DFT results

Formula  Symmetry  Case  Theory  Remark  Result  experimental value
TiP2S6 (100)  #43  half a layer of S termination above S, P, half a layer of S and Ti, from the bulk band edges  HSE06 hybrid DFT  -  surface ionisation energy 6.7 eV  -
Y3ScO6 (21-34)  #148  YO termination above YO and O, from the bulk band edges  HSE06 hybrid DFT  -  surface ionisation energy 6.2 eV  -
La2Zn2SbAsO2 (100)  #99  LaZnAsO termination above LaZnSbO, from the bulk band edges  HSE06 hybrid DFT  -  surface ionisation energy 3.3 eV  -
BaNd2CoS5 (001)  #140  half a layer of S termination above BaCo, from the bulk band edges  HSE06 hybrid DFT  4f levels left out  surface ionisation energy 6.8 eV  -
C10H14CdN4O4  P-1  (011) surface, ending in H over H (out of NH2), C, C (out of CN), C, H, N (out of CN), NH (out of NH2), H and C, from the bulk band edges  HSE06 hybrid DFT  -  surface ionisation energy 6.1 eV  -
γ′-gallium selenide  -  two-dimensional crystal, 1-layer slab  TASK  -  surface ionisation energy 6.0 eV  GaSe (phase not stated): surface ionisation energy = 5.4 eV
AgCoPO4 (011)  #2  2 O termination above AgCoP, from the bulk band edges  r2SCAN+U  -  surface ionisation energy 6.7 eV  -
titanium oxysulfate (TiO(SO4))  #62  (101)-oriented surface, O termination above 2 O and S, from the bulk band edges  r2SCAN meta-GGA  -  surface ionisation energy 9.0 eV  -
CaNiP2O7 (101)  #2  2 O termination above Ni, from the bulk band edges  HSE06 hybrid DFT  -  surface ionisation energy 8.8 eV  -
Ba6ZrS8  Fm-3m  (210) surface, ending in Ba2S2 (out of Ba4S2) over S, from the bulk band edges  r2SCAN+rVV10  -  surface ionisation energy 5.0 eV  -
Ge2AlTaO6  -  germanium-site bismuth (Bi_Ge) in a sheet, 1/6 substitution  TASK  doubtful  ionisation energy 3.5 eV  -
A-type Y2O3  P-3m1  (0001) surface, ending in O over Y, from the bulk band edges  HSE06 hybrid DFT  -  surface ionisation energy 7.1 eV  -